| Crystal | Space group | Functional | Remark | Result |
|---|---|---|---|---|
| As2 Mg1 Sr2 | Cmc21, #36 | r²SCAN and r²SCAN+rVV10 | signs depend on the cell's orientation | electrons' part of the Pockels coefficient (r23) 0.53 pm/V; electrons' part of the Pockels coefficient (r42) 0.51 pm/V; electrons' part of the Pockels coefficient (r33) 0.33 pm/V; electrons' part of the Pockels coefficient (r13) -0.01 pm/V; electrons' part of the Pockels coefficient (r51) -0.01 pm/V |
| As1 Be1 P1 Si1 | Cc, #9 | r2SCAN meta-GGA | signs depend on the cell's orientation | electrons' part of the Pockels coefficient (r23) -1.09 pm/V; electrons' part of the Pockels coefficient (r13) 1.09 pm/V; electrons' part of the Pockels coefficient (r42) -1.07 pm/V; electrons' part of the Pockels coefficient (r51) 1.07 pm/V; electrons' part of the Pockels coefficient (r11) -0.42 pm/V; electrons' part of the Pockels coefficient (r53) 0.07 pm/V |
| Rh1 Sb1 Te1 | P213, #198 | r2SCAN meta-GGA | signs depend on the cell's orientation | electrons' part of the Pockels coefficient (r41) 0.46 pm/V |
| ordered AgGe0.5Si0.5S2 | Pmn21, #31 | r2SCAN meta-GGA | signs depend on the cell's orientation | electrons' part of the Pockels coefficient (r51) 0.97 pm/V; electrons' part of the Pockels coefficient (r13) 0.74 pm/V; electrons' part of the Pockels coefficient (r42) 0.61 pm/V; electrons' part of the Pockels coefficient (r33) -1.62 pm/V; electrons' part of the Pockels coefficient (r23) 0.71 pm/V |
| Ag2 S3 Se1 Si1 Sr1 | P1, #1 | r2SCAN meta-GGA | signs depend on the cell's orientation | electrons' part of the Pockels coefficient (r22) 0.54 pm/V; electrons' part of the Pockels coefficient (r11) 0.78 pm/V; electrons' part of the Pockels coefficient (r53) -0.14 pm/V; electrons' part of the Pockels coefficient (r32) -0.29 pm/V; electrons' part of the Pockels coefficient (r43) -0.28 pm/V; electrons' part of the Pockels coefficient (r21) -0.03 pm/V |
| CsNa3P4O12·4H2O | Imm2, #44 | r2SCAN meta-GGA | signs depend on the cell's orientation | electrons' part of the Pockels coefficient (r13) -0.48 pm/V; electrons' part of the Pockels coefficient (r42) 0.32 pm/V; electrons' part of the Pockels coefficient (r51) -0.49 pm/V; electrons' part of the Pockels coefficient (r23) 0.31 pm/V; electrons' part of the Pockels coefficient (r33) -0.08 pm/V |
| ordered LiTa0.5Nb0.5O3 | P4mm, #99 | r2SCAN meta-GGA | signs depend on the cell's orientation | electrons' part of the Pockels coefficient (r51) 1.90 pm/V; electrons' part of the Pockels coefficient (r33) 2.15 pm/V; electrons' part of the Pockels coefficient (r13) 1.72 pm/V |
| ordered Mg0.5Cd0.5SiP2 | I-4, #82 | r2SCAN meta-GGA | signs depend on the cell's orientation | electrons' part of the Pockels coefficient (r41) -2.97 pm/V; electrons' part of the Pockels coefficient (r63) -2.94 pm/V; electrons' part of the Pockels coefficient (r13) -0.21 pm/V; electrons' part of the Pockels coefficient (r51) -0.21 pm/V |